Calculated properties

Within PBEsol+DMFT, Zr4RuAlC2 in P-6m2 is found to have a γ of 12.192 mJ/(mol K²).
Within r2SCAN+U, NiPtSnO6 in P42nm is found to have an E_hull of 89 meV atom⁻¹, a total density of states (TDOS) at EF of 0.18 per eV per atom, a bare Sommerfeld coefficient of 3.87 mJ/(mol K²), a D_calc of 7.83 g/cm³ and an energy of formation including the spin-orbit interaction of -1.099 eV atom⁻¹.
LaPd4Ga8 in I4/mmm was studied in DFT (r2SCAN), where its E_hull equals 80 meV atom⁻¹, its atomisation energy per atom equals 3.88 eV atom⁻¹, its total density of states (TDOS) at EF equals 0.31 per eV per atom, its bare Sommerfeld coefficient equals 9.4 mJ/(mol K²) and its D_calc equals 8.57 g/cm³.
HfTi2Ni4As4 in Pm was studied in DFT (r2SCAN), where its E_hull equals 20 meV atom⁻¹, its atomisation energy per atom equals 4.92 eV atom⁻¹, its total density of states (TDOS) at EF equals 0.23 per eV per atom, its bare Sommerfeld coefficient equals 5.9 mJ/(mol K²), its D_calc equals 8.15 g/cm³ and its energy of formation including the spin-orbit interaction equals -0.755 eV atom⁻¹.
Within PBEsol+DMFT, Rh2CoAl4 in R-3m is found to have a γ of 12.810 mJ/(mol K²).
Within DFT (r2SCAN), TaVMo2B4 in Amm2 is found to have an E_hull of 12 meV atom⁻¹, an atomisation energy per atom of 6.79 eV atom⁻¹, a total density of states (TDOS) at EF of 0.44 per eV per atom, a bare Sommerfeld coefficient of 8.32 mJ/(mol K²), a D_calc of 9.48 g/cm³ and an energy of formation including the spin-orbit interaction of -0.711 eV atom⁻¹.
amorphous Si44Ge19Te37 was studied in r2SCAN+rVV10 (remark: a learned potential made the glass), where its S_vib at room temperature equals 4.15 k_B per atom and its zero-point energy (ZPE) equals 37.8 meV atom⁻¹.
Within PBEsol+DMFT, V2IrNi2Si4 in P3m1 (-2% uniaxial strain along [0001]) is found to have a γ of 40.392 mJ/(mol K²).